First-principles data

formula; space group; case; functional; remark; formation energy at the VBM for charge state +1 [eV]; formation energy at the VBM for charge state 0 [eV]; formation energy at the VBM for charge state -1 [eV]
BaAgSF; P4/nmm; Ni on Ag's site, in the growth that favours it most; r2SCAN with HSE06 band edges; further charges may be stable; -0.48; 0.76; 2.81